- a-Zr₀.₅₄Al₀.₂₃Sc₀.₂₃O₁.₇₇: r²SCAN+rVV10 (remark: a learned potential made the glass) phonon entropy at 300 K 2.06 k_B per atom, zero-point energy (ZPE) 73.3 meV per atom
- TaCo (Pm-3m), -3% biaxial strain in the (001) plane, other dimensions held: PBEsol+DMFT (remark: not the ground state) Sommerfeld constant 10.548 mJ/(mol K²)
- RbScSe₂ (R3̄m): PET-OMAD-S (machine-learned potential) entropy at 298.15 K 157.88 J/(mol K)
- InAl₂P₃ (Pmn2₁): PBEsol softest optical mode frequency at q = 0 (negative if unstable) 59.51 cm^-1, orientation-averaged linear thermal expansion coefficient αL(300 K) 3.045 ppm/K, mode-averaged Grüneisen parameter at T = 300 K 0.449, isobaric heat capacity at 300 K 128.16 J/(mol K), entropy at 298.15 K 151.68 J/(mol K)
- CaAg₂F₆ (P1̄): r²SCAN+rVV10 heat capacity at 50 K and constant volume 42.3 J/(mol K), heat capacity at 100 K and constant volume 104.4 J/(mol K), heat capacity at 200 K and constant volume 173.7 J/(mol K), heat capacity at 298 K and constant volume 198.9 J/(mol K), heat capacity at 600 K and constant volume 217.8 J/(mol K), heat capacity at 1000 K and constant volume 222.3 J/(mol K)
- Cs₃Mg₂PuBr₉ (P3̄m1): r²SCAN+rVV10 distance to the convex hull 31 meV per atom, atomisation energy per atom 3.42 eV atom⁻¹, density of states at the Fermi energy 0.05 per eV per atom, γ_bare 1.8 mJ/(mol K²), theoretical density 4.66 g/cc, ΔHf (incl. SOC) -1.856 eV atom⁻¹
- Zr₃Al₅ (I4/mmm): r2SCAN distance to the convex hull 89 meV per atom, atomisation energy per atom 4.88 eV atom⁻¹, density of states at the Fermi energy 0.42 per eV per atom, γ_bare 8.00 mJ/(mol K²), theoretical density 4.65 g/cc
- BaAu3Al4 (P4/mmm): r2SCAN distance to the convex hull 23 meV per atom, atomisation energy per atom 3.93 eV atom⁻¹, density of states at the Fermi energy 0.39 per eV per atom, γ_bare 7.44 mJ/(mol K²), theoretical density 8.23 g/cc, ΔHf (incl. SOC) -0.628 eV atom⁻¹